DFT results

Task: estimate the r2SCAN+rVV10 result for C8H8Cl2O6 (P21/c).
Answer: number of electrons in occupied 3p states per Cl atom 5.0 and band center ε_3p − E_VBM of occupied Cl states -2.84 eV

Q: What does r²SCAN give for Ti5VNi4 (Pmma)?
A: The number of electrons in occupied 3d states per Ti atom is 3.0, the occupied Ti 3d band centre relative to E_F is -1.97 eV, the number of electrons in occupied 3d states per V atom is 3.9, the occupied V 3d band centre relative to E_F is -1.60 eV, the number of electrons in occupied 3d states per Ni atom is 8.8 and the occupied Ni 3d band centre relative to E_F is -2.49 eV.

Q: What does r²SCAN give for Ni7SbAs2 (I4/mmm)?
A: The number of electrons in occupied 3d states per Ni atom is 8.9, the occupied Ni 3d band centre relative to E_F is -2.09 eV, the number of electrons in occupied 5s states per Sb atom is 1.6, the occupied Sb 5s band centre relative to E_F is -11.17 eV, the number of electrons in occupied 5p states per Sb atom is 3.7 and the occupied Sb 5p band centre relative to E_F is -5.28 eV.

Task: estimate the r²SCAN result for LaPdGaGe2 (I-4m2).
Answer: number of electrons in occupied 4p states per Ge atom 2.8 and occupied Ge 4p band centre relative to E_F -3.84 eV

Q: What does r²SCAN give for Cs2KYF6 (Fm-3m)?
A: The number of electrons in occupied 2p states per F atom is 5.7 and the band center ε_2p − E_VBM of occupied F states is -0.52 eV.

Task: estimate the r²SCAN result for ZnGaSn (I4mm).
Answer: number of electrons in occupied 3d states per Zn atom 10, occupied Zn 3d band centre relative to E_F -7.69 eV, number of electrons in occupied 4s states per Ga atom 1.5, occupied Ga 4s band centre relative to E_F -5.34 eV, number of electrons in occupied 4p states per Ga atom 2.1 and occupied Ga 4p band centre relative to E_F -4.03 eV

Task: estimate the r²SCAN result for Hf2Ni2Bi (P4/mbm).
Answer: number of electrons in occupied 5d states per Hf atom 3.1, occupied Hf 5d band centre relative to E_F -2.67 eV, number of electrons in occupied 3d states per Ni atom 8.9, occupied Ni 3d band centre relative to E_F -2.25 eV, number of electrons in occupied 6s states per Bi atom 1.6 and occupied Bi 6s band centre relative to E_F -12.18 eV

Q: What does r²SCAN give for LaScCu2Si2 (P-3m1)?
A: The number of electrons in occupied 5d states per La atom is 2.2, the occupied La 5d band centre relative to E_F is -2.33 eV, the number of electrons in occupied 4f states per La atom is 0.2, the occupied La 4f band centre relative to E_F is -1.76 eV, the number of electrons in occupied 3d states per Sc atom is 1.9 and the occupied Sc 3d band centre relative to E_F is -2.54 eV.

Q: What does r²SCAN give for Eu3ZnNb2O9 (P-3m1)?
A: The number of electrons in occupied 4d states per Nb atom is 2.6, the band center ε_4d − E_VBM of occupied Nb states is -6.78 eV, the number of electrons in occupied 2p states per O atom is 4.9 and the band center ε_2p − E_VBM of occupied O states is -5.33 eV.

Q: What does r²SCAN give for Y2RhPt3Al4 (P-4m2)?
A: The number of electrons in occupied 4d states per Y atom is 1.9, the occupied Y 4d band centre relative to E_F is -2.66 eV, the number of electrons in occupied 4d states per Rh atom is 8.5, the occupied Rh 4d band centre relative to E_F is -2.74 eV, the number of electrons in occupied 5d states per Pt atom is 9.0 and the occupied Pt 5d band centre relative to E_F is -4.07 eV.

Q: What does r2SCAN+rVV10 give for BiSc3Te2 (I4/mmm)?
A: The number of electrons in occupied 6s states per Bi atom is 1.7, the occupied Bi 6s band centre relative to E_F is -11.65 eV, the number of electrons in occupied 6p states per Bi atom is 4.0, the occupied Bi 6p band centre relative to E_F is -3.08 eV, the number of electrons in occupied 3d states per Sc atom is 1.9 and the occupied Sc 3d band centre relative to E_F is -2.76 eV.

Task: estimate the r²SCAN result for AuCu3-type NpGa3.
Answer: number of electrons in occupied 6d states per Np atom 3.1, occupied Np 6d band centre relative to E_F -2.91 eV, number of electrons in occupied 5f states per Np atom 4.0, occupied Np 5f band centre relative to E_F -1.17 eV, number of electrons in occupied 4s states per Ga atom 1.0 and occupied Ga 4s band centre relative to E_F -5.92 eV

Q: What does r²SCAN give for CaPtAl (Pnma)?
A: The number of electrons in occupied 5d states per Pt atom is 9.2, the occupied Pt 5d band centre relative to E_F is -3.59 eV, the number of electrons in occupied 3p states per Al atom is 2.4 and the occupied Al 3p band centre relative to E_F is -3.03 eV.

Q: What does r²SCAN give for La2Ni3RhSn4 (P-4m2)?
A: The number of electrons in occupied 4d states per Rh atom is 8.4, the occupied Rh 4d band centre relative to E_F is -2.45 eV, the number of electrons in occupied 5s states per Sn atom is 1.4, the occupied Sn 5s band centre relative to E_F is -7.75 eV, the number of electrons in occupied 5p states per Sn atom is 2.8 and the occupied Sn 5p band centre relative to E_F is -2.92 eV.

Q: What does r²SCAN give for La2MgIr4Ga3 (P-4m2)?
A: The number of electrons in occupied 5d states per La atom is 2.0, the occupied La 5d band centre relative to E_F is -2.91 eV, the number of electrons in occupied 4f states per La atom is 0.2, the occupied La 4f band centre relative to E_F is -1.97 eV, the number of electrons in occupied 5d states per Ir atom is 8.2 and the occupied Ir 5d band centre relative to E_F is -2.46 eV.

Q: What does r2SCAN+U give for BiScCr2O6 (R3)?
A: The number of electrons in occupied 3d states per Cr atom is 4.1, the band center ε_3d − E_VBM of occupied Cr states is -2.53 eV, the number of electrons in occupied 2p states per O atom is 5.0 and the band center ε_2p − E_VBM of occupied O states is -3.58 eV.

Q: What does r²SCAN give for Ra2ScTaO6 (Fm-3m)?
A: The number of electrons in occupied 3d states per Sc atom is 1.2, the band center ε_3d − E_VBM of occupied Sc states is -2.32 eV, the number of electrons in occupied 5d states per Ta atom is 2.4, the band center ε_5d − E_VBM of occupied Ta states is -3.09 eV, the number of electrons in occupied 2p states per O atom is 5.1 and the band center ε_2p − E_VBM of occupied O states is -1.71 eV.

Task: estimate the r²SCAN result for CaPd4ZnSb2 (R-3m).
Answer: number of electrons in occupied 4d states per Pd atom 9.5, occupied Pd 4d band centre relative to E_F -3.13 eV, number of electrons in occupied 3d states per Zn atom 10, occupied Zn 3d band centre relative to E_F -7.46 eV, number of electrons in occupied 5s states per Sb atom 1.6 and occupied Sb 5s band centre relative to E_F -9.99 eV

Task: estimate the r2SCAN+rVV10 result for C4H9Br2NO2Pb2 (P-1).
Answer: number of electrons in occupied 4p states per Br atom 5.5 and band center ε_4p − E_VBM of occupied Br states -1.47 eV

Task: estimate the r²SCAN result for NbPd6Ga (P4/mmm).
Answer: number of electrons in occupied 4d states per Nb atom 3.9, occupied Nb 4d band centre relative to E_F -3.63 eV, number of electrons in occupied 4d states per Pd atom 9.2, occupied Pd 4d band centre relative to E_F -3.46 eV, number of electrons in occupied 4s states per Ga atom 1.3 and occupied Ga 4s band centre relative to E_F -6.71 eV

Task: estimate the r2SCAN+U result for MnRhVO6 (P-31c).
Answer: number of electrons in occupied 3d states per Mn atom 4.8, band center ε_3d − E_VBM of occupied Mn states -4.67 eV, number of electrons in occupied 4d states per Rh atom 7.1, band center ε_4d − E_VBM of occupied Rh states -3.11 eV, number of electrons in occupied 3d states per V atom 2.9 and band center ε_3d − E_VBM of occupied V states -4.40 eV

Q: What does r²SCAN give for ScNi15Zn4 (P4/mmm)?
A: The number of electrons in occupied 3d states per Sc atom is 2.1, the occupied Sc 3d band centre relative to E_F is -2.56 eV, the number of electrons in occupied 3d states per Ni atom is 8.9, the occupied Ni 3d band centre relative to E_F is -1.88 eV, the number of electrons in occupied 3d states per Zn atom is 10 and the occupied Zn 3d band centre relative to E_F is -7.24 eV.

Q: What does r2SCAN+rVV10 give for Ba6AgI5 (C2/m)?
A: The number of electrons in occupied 4d states per Ag atom is 9.9, the occupied Ag 4d band centre relative to E_F is -4.92 eV, the number of electrons in occupied 5p states per Ba atom is 6.0, the occupied Ba 5p band centre relative to E_F is -15.02 eV, the number of electrons in occupied 5p states per I atom is 5.7 and the occupied I 5p band centre relative to E_F is -5.54 eV.

Task: estimate the r²SCAN result for La2Pd4Sn3Bi (P-4m2).
Answer: number of electrons in occupied 5d states per La atom 2.0, occupied La 5d band centre relative to E_F -2.13 eV, number of electrons in occupied 4f states per La atom 0.2, occupied La 4f band centre relative to E_F -1.66 eV, number of electrons in occupied 4d states per Pd atom 9.3 and occupied Pd 4d band centre relative to E_F -3.27 eV

Q: What does r²SCAN give for Mg5PdZn2 (I4/mcm)?
A: The number of electrons in occupied 4d states per Pd atom is 9.7, the occupied Pd 4d band centre relative to E_F is -3.03 eV, the number of electrons in occupied 3d states per Zn atom is 10 and the occupied Zn 3d band centre relative to E_F is -7.72 eV.

Task: estimate the r²SCAN result for SrIrPdSn2 (P4/nmm).
Answer: number of electrons in occupied 5d states per Ir atom 8.3, occupied Ir 5d band centre relative to E_F -2.43 eV, number of electrons in occupied 4d states per Pd atom 9.4, occupied Pd 4d band centre relative to E_F -3.21 eV, number of electrons in occupied 5s states per Sn atom 1.5 and occupied Sn 5s band centre relative to E_F -7.76 eV

Q: What does r2SCAN+rVV10 give for AuPaBr6 (P-1)?
A: The number of electrons in occupied 5d states per Au atom is 9.6, the band center ε_5d − E_VBM of occupied Au states is -2.05 eV, the number of electrons in occupied 6d states per Pa atom is 2.6, the number of electrons in occupied 5f states per Pa atom is 1.7, the band center ε_5f − E_VBM of occupied Pa states is -1.39 eV and the number of electrons in occupied 4p states per Br atom is 5.2.

Q: What does r²SCAN give for Ti2Mo2C3 (C2/m)?
A: The number of electrons in occupied 3d states per Ti atom is 2.8, the occupied Ti 3d band centre relative to E_F is -2.96 eV, the number of electrons in occupied 4d states per Mo atom is 5.0, the occupied Mo 4d band centre relative to E_F is -4.07 eV, the number of electrons in occupied 2p states per C atom is 3.2 and the occupied C 2p band centre relative to E_F is -4.74 eV.

Task: estimate the r²SCAN result for BaMg2ZnGa (I4mm).
Answer: number of electrons in occupied 5p states per Ba atom 6.0, occupied Ba 5p band centre relative to E_F -13.59 eV, number of electrons in occupied 3d states per Zn atom 10, occupied Zn 3d band centre relative to E_F -7.21 eV, number of electrons in occupied 4s states per Ga atom 1.7 and occupied Ga 4s band centre relative to E_F -5.85 eV

Q: What does r²SCAN give for MgZrCo (Cmcm)?
A: The number of electrons in occupied 4d states per Zr atom is 3.3, the occupied Zr 4d band centre relative to E_F is -2.03 eV, the number of electrons in occupied 3d states per Co atom is 7.9 and the occupied Co 3d band centre relative to E_F is -1.83 eV.

Task: estimate the r²SCAN result for Sc2Fe3Co (R-3m).
Answer: number of electrons in occupied 3d states per Sc atom 2.0, occupied Sc 3d band centre relative to E_F -1.81 eV, number of electrons in occupied 3d states per Fe atom 6.8, occupied Fe 3d band centre relative to E_F -2.51 eV, number of electrons in occupied 3d states per Co atom 7.8 and occupied Co 3d band centre relative to E_F -2.42 eV

Task: estimate the r²SCAN result for Na5AmNbP4 (Cc).
Answer: number of electrons in occupied 6d states per Am atom 1.9, number of electrons in occupied 5f states per Am atom 6.8, band center ε_5f − E_VBM of occupied Am states -0.31 eV, number of electrons in occupied 4d states per Nb atom 4.1, number of electrons in occupied 3p states per P atom 4.2 and band center ε_3p − E_VBM of occupied P states -2.44 eV